{"formula": "TbFeO3", "sg": "Pnma", "xc": "r2SCAN0", "remark": "in its own antiferromagnetic order; 4f moments left out", "magnetic moment per formula unit [μB]": 0.00}
{"formula": "monoclinic Mg₃Mo₂O₆", "sg": "C2/m", "xc": "r2SCAN+U", "magnetic moment per formula unit [μB]": 0.00}
{"formula": "Ba2As", "sg": "I4/mmm", "xc": "r2SCAN+rVV10", "magnetic moment per formula unit [μB]": 0.00}
{"formula": "monoclinic Rb₅KCo₂O₅", "sg": "Cm", "xc": "r2SCAN", "magnetic moment per formula unit [μB]": 0.00}
{"formula": "trigonal InGaN₂", "sg": "P3m1", "xc": "r2SCAN", "magnetic moment per formula unit [μB]": 0.00}
{"formula": "trigonal SrPtRhO₆", "sg": "P312", "xc": "r2SCAN", "magnetic moment per formula unit [μB]": 0.00}
{"formula": "orthorhombic ThZr₃Pt₄", "sg": "Pmm2", "xc": "r2SCAN", "magnetic moment per formula unit [μB]": 0.00}
{"formula": "monoclinic Mn₃O(PO₄)₃", "sg": "P2₁/m", "xc": "r2SCAN", "magnetic moment per formula unit [μB]": 0.00}
{"formula": "YHCl", "sg": "R-3m", "xc": "vdW-DF-cx", "magnetic moment per formula unit [μB]": 0.00}
{"formula": "CoPd3Ni4", "sg": "I4/mmm", "xc": "r2SCAN", "magnetic moment per formula unit [μB]": 6.20}
{"formula": "orthorhombic BaAuGaSe₃", "sg": "C222₁", "xc": "r2SCAN", "magnetic moment per formula unit [μB]": 0.00}
{"formula": "triclinic RuSi₄P₄", "sg": "P1", "xc": "r2SCAN+rVV10", "magnetic moment per formula unit [μB]": 0.00}
{"formula": "rhombohedral K₂SrMo₂O₈", "sg": "R3̄m", "xc": "r2SCAN+rVV10", "magnetic moment per formula unit [μB]": 0.00}
{"formula": "tetragonal NdNiSi₃", "sg": "I4mm", "xc": "PBEsol", "remark": "another spin order may be lower", "magnetic moment per formula unit [μB]": 3.24}
{"formula": "TlBe2(BO3)F2", "sg": "R32", "xc": "r2SCAN+rVV10", "magnetic moment per formula unit [μB]": 0.00}
{"formula": "orthorhombic Ca₂MnCuZn₂Si₂", "sg": "Pmmn", "xc": "r2SCAN", "magnetic moment per formula unit [μB]": 0.00}
{"formula": "BeMnSiO4", "sg": "I212121", "xc": "r2SCAN+U", "magnetic moment per formula unit [μB]": 0.00}
{"formula": "trigonal Sr₄Ni₃O₉", "sg": "P321", "xc": "r2SCAN+U", "remark": "the magnetic order is undecided", "magnetic moment per formula unit [μB]": 0.67}
{"formula": "orthorhombic Cu₂GaO₄", "sg": "Imma", "xc": "r2SCAN+U", "magnetic moment per formula unit [μB]": 0.00}
{"formula": "orthorhombic NpSeBr", "sg": "Pmmn", "xc": "r2SCAN+rVV10", "magnetic moment per formula unit [μB]": 0.00}
{"formula": "La2ZnCrO6", "sg": "R-3", "xc": "PBEsol", "remark": "another spin order may be lower", "magnetic moment per formula unit [μB]": 2.0}
{"formula": "CdCrO3(SO4)", "sg": "P21", "xc": "r2SCAN", "magnetic moment per formula unit [μB]": 0.00}
{"formula": "trigonal Ti₃C₂O", "sg": "P3̄m1", "xc": "r2SCAN", "magnetic moment per formula unit [μB]": 0.00}
{"formula": "tetragonal Rb₂MgBr₄", "sg": "I4/mmm", "xc": "r2SCAN+rVV10", "magnetic moment per formula unit [μB]": 0.00}